First-principles data

U₂N₂Te (I4/mmm) | DFT (LDA) | cell volume 177.1 Å³ | number of formula units Z 2
Ag2Pt2O7 (Fd-3m) | DFT-r2SCAN | cell volume 1016 Å³ | number of atoms in the cell 88 | volume per atom 11.55 Å³
K₂NaAu₃Sb₂ (R3̄m) | DFT-PBE | cell volume (hexagonal axes, 24 atoms) 728.8 Å³
Au₈Sn₃ (C2/m) | SevenNet-0 (machine-learned potential) (remark: doubtful: it relaxed to a cell whose proportions differ from the given one's by over 8%) | cell volume 452.0 Å³ | number of formula units Z 2
ε-Cu₃Sn (Pmmn) | DFT-PBEsol | cell volume (8 atoms) 110.8 Å³ | volume per atom 13.85 Å³
MoSSe (Pm) | GFN1-xTB (tight binding) (remark: doubtful: it relaxed to a cell whose proportions differ from the given one's by over 8%) | cell volume (Z = 4) 228.0 Å³
wurtzite CdO (P63mc) | PBE+D3(BJ) | cell volume 65.79 Å³ | number of formula units Z 2 | volume per atom 16.45 Å³
cubic perovskite SrFeO₃ | DFT-r2SCAN | cell volume (5 atoms) 56.36 Å³
BaTiTeO₆ (P312) | DFT-r2SCAN | cell volume 136.3 Å³ | number of atoms in the cell 9
LiBa₂AgBr₆ (R3) | MACE-MPA-0 (machine-learned potential) | cell volume (hexagonal axes, 30 atoms) 1027 Å³
Ga₂O₃ (Pnnm) | DFT-r2SCAN | cell volume (10 atoms) 144.3 Å³
TiNbVN₃ (C2/m) | DFT-PBE | cell volume 234.0 Å³ | number of formula units Z 4
Nb₉As₄S₈ (P6̄2m) | B3LYP | cell volume 388.7 Å³ | number of formula units Z 1
Ag₃VTe₄ (P4̄3m) | PET-OMAD-S+D3(BJ) (machine-learned potential) | cell volume (Z = 1) 228.1 Å³ | volume per atom 28.51 Å³
Ti₃ReNi₂ (P4/mmm) | MS-B86bl | cell volume (Z = 1) 83.95 Å³
LaCO (C2/m) | DFT-r2SCAN | cell volume (Z = 4) 207.0 Å³
LiCd₂InTe₄ (I4̄2m) | r2SCAN+rVV10 | cell volume 537.3 Å³ | number of formula units Z 2 | volume per atom 33.58 Å³
TaSiC2 (P3m1) | DFT-PBEsol | cell volume 48.77 Å³ | number of formula units Z 1
W₈Pt (I4/mmm) | r2SCAN+rVV10 | cell volume 284.3 Å³ | number of atoms in the cell 18
Rb₁₅Ga(BF₄)Br₁₅ (R3m) | r2SCAN+rVV10 | cell volume (hexagonal axes) 3830 Å³ | number of formula units Z 3
CsPbF₃ (R3c) | DFT-r2SCAN | cell volume (hexagonal axes) 662.7 Å³ | number of atoms in the cell 30
CaP4O11 (P21/c) | DFT-r2SCAN | cell volume 974.7 Å³ | number of atoms in the cell 64
MgZr2O5 (Cmcm) | MACE-MPA-0 (machine-learned potential) | cell volume (Z = 4) 449.6 Å³
Hf2ZrSiO8 (Pmm2) | DFT-PBEsol | cell volume 125.3 Å³ | number of atoms in the cell 12
RbNaP₂O₆ (C2) | DFT-r2SCAN | cell volume 312.8 Å³ | number of atoms in the cell 20
CaZnSi (P6₃/mmc) | DFT-PBEsol | cell volume 122.2 Å³ | number of atoms in the cell 6
Mg₂ZrPd (Cmcm) | DFT-r2SCAN | cell volume (Z = 4) 317.3 Å³ | volume per atom 19.83 Å³
TiTaS₂Te₂ (P3m1) | r2SCAN+D3(BJ) | cell volume (6 atoms) 138.1 Å³
Ag₄Zn₂InGa (Cmmm) | DFT-PBEsol | cell volume 265.2 Å³ | number of atoms in the cell 16
rock-salt CaS (Fm-3m) | DFT-PBEsol | cell volume 179.3 Å³ | number of formula units Z 4
TiNb₂CN₂ (I4/mmm) | GAM | cell volume (12 atoms) 129.2 Å³ | volume per atom 10.77 Å³
Lu2Al2GeSi (Imm2) | MACE-MPA-0 (machine-learned potential) | cell volume 238.1 Å³ | number of atoms in the cell 12